Calculated properties

r²SCAN run on triclinic AgOF (space group P-1) finished: electron mass 18° off the [111] direction = 1.9 m_0, me* (27° from [100]) = 2.5 m_0, electron mass 26° off the [01−1] direction = 5.9 m_0
r²SCAN+rVV10 run on triclinic C13H17ClN2O3S (space group P-1) finished: me* (15° from [100]) = 8.6 m_0, electron mass 18° off the [110] direction = 15 m_0
r²SCAN run on monoclinic ThEuSi2O7 (space group C2) finished: electron effective mass at 16° from the c axis = 0.51 m_0, electron mass parallel to the b-axis = 0.62 m_0, effective mass of electrons at an angle of 16° to the normal of the (100) plane = 0.64 m_0
r²SCAN+rVV10 run on monoclinic C21H15ClO (space group Cc) finished: electron effective mass along [001] = 5.8 m_0, electron mass parallel to the b-axis = 6.0 m_0, electron effective mass perpendicular to the bc plane = 15 m_0